Calculated properties

Crystal	Symmetry	Method	Reflectance at 450 nm [%]	Reflectance at 550 nm [%]	Reflectance at 633 nm [%]	Reflectance at 650 nm [%]
La2Cu2Ga3	Cmcm	r²SCAN	52	51	53	53
V2W3Mo4	P-3m1	r²SCAN	56	56	58	59
LaIrCuAl5	Imm2	r²SCAN	57	59	57	57
ordered AuGa0.5Al0.5	R3m	r²SCAN	72	76	79	79
Lu3Pt4	R-3	r²SCAN	49	55	55	56
V15Ru	Pm-3m	r²SCAN	53	56	55	55
SrSc2Pt3	P4/mmm	r²SCAN	42	55	63	63
ZrTe2 (zirconium(IV) telluride)	R-3m	r2SCAN+rVV10	23	26	48	50
HfCrIr2	P4/mmm	r²SCAN	50	52	55	55
BaCu2Sn	R-3m	r²SCAN	41	46	50	49
Ba2Pd6GaSn	C2/m	r²SCAN	55	52	50	49
β-V4As3	-	r²SCAN	44	46	48	49
Ba3Nb2O7	I4/mmm	r²SCAN	7	1	19	49
LaSb2O6	P-31m	r²SCAN	16	11	13	13
Co3PdAl4	P4/mmm	r²SCAN	37	44	45	46
TaPd4In	C2/m	r²SCAN	50	53	54	54
NbNiP2	Pnma	r²SCAN	45	48	49	49
La2Pd	Pnma	r²SCAN	49	58	62	63
La4IrPS2	P2/m	r2SCAN+rVV10	36	33	27	26
Sc5HfZr2	Pbam	r²SCAN	49	51	55	56
Ni3Cu	Imm2	r²SCAN	61	67	69	70
MoZn3	Cmmm	r²SCAN	51	50	52	52
Y5Zn2Sn	I4/mcm	r²SCAN	41	39	52	54
FeCo2	Cmmm	r²SCAN	52	53	52	52
Ba2Ag5Al4Ge	Amm2	r²SCAN	58	53	56	57
LaNiRhGaSn	P4/nmm	r²SCAN	45	53	57	57
NbPdGa	P6_3/mmc	r²SCAN	52	58	60	60
Ta3W2Rh	P4/mmm	r²SCAN	55	64	64	64
LaY2Ga6	P6/mmm	r²SCAN	42	46	55	55
A15 V3As	-	r²SCAN	61	63	63	63
La3IrIn2	Cmmm	r²SCAN	53	56	59	58
PdCu2Ag	P4/mmm	r²SCAN	54	60	64	65